HfSTe (F-43m) by DFT (LDA) => cell volume 1242 Å³, number of formula units Z 16
Ga<sub>2</sub>Pd (Cmce) by DFT (r2SCAN) => cell volume V (Z = 8) 402.7 Å³, volume per atom 16.78 Å³
Mg<sub>3</sub>Ti<sub>5</sub> (Cmmm) by DFT (r2SCAN) => unit cell volume (Z = 2) 295.5 Å³
Ag<sub>3</sub>LaSi<sub>2</sub> (Cmmm) by hybrid DFT (HSE06) => volume of the conventional unit cell (Z = 2) 234.5 Å³, volume per atom 19.54 Å³
ScPbAsI2 (P-6m2) by r2SCAN+rVV10 => volume of the unit cell (Z = 1) 206.0 Å³, volume per atom 41.21 Å³
AgCsNa<sub>2</sub>O<sub>2</sub> (Fmmm) by MACE-MPA-0+D3(BJ) (machine-learned potential) => unit cell volume (24 atoms) 451.4 Å³
rock-salt silver monobromide (Fm-3m) by PET-OMAD-S+D3(BJ) (machine-learned potential) => unit cell volume 174.7 Å³, number of formula units Z 4, volume per atom 21.84 Å³
CuAl2-type NiZr<sub>2</sub> by BLYP => volume of the conventional unit cell 229.9 Å³, number of atoms in the cell 12
tetragonal lanthanum carbide (I4/mmm) by r2SCAN-L => unit-cell volume 101.7 Å³, number of atoms in the cell 6, volume per atom 16.95 Å³
Bi4Se3 (R-3m) by rev-vdW-DF2 => unit-cell volume (hexagonal axes, Z = 6) 1294 Å³
CrIPo (F-43m) by r2SCAN+rVV10 => unit cell volume (48 atoms) 1492 Å³, volume per atom 31.08 Å³
MgPt<sub>4</sub>Sn<sub>2</sub>Sr (R-3m) by DFT (r2SCAN) => unit cell volume (hexagonal axes, 24 atoms) 484.5 Å³
barium fluosilicate (R-3m) by DFT (r2SCAN) => cell volume V (hexagonal axes) 313.3 Å³, number of atoms in the cell 24
CdCu<sub>2</sub>GeS<sub>2</sub>Se<sub>2</sub> (Fmm2) by DFT (r2SCAN) => volume of the conventional unit cell (Z = 4) 683.8 Å³
tetragonal pentamolybdenum trisilicide by DFT-PBE => unit-cell volume (32 atoms) 461.1 Å³, volume per atom 14.41 Å³
Ba<sub>3</sub>La<sub>4</sub>O<sub>9</sub> (R3) by hybrid DFT (HSE06) => unit-cell volume (hexagonal axes, Z = 3) 943.2 Å³, volume per atom 19.65 Å³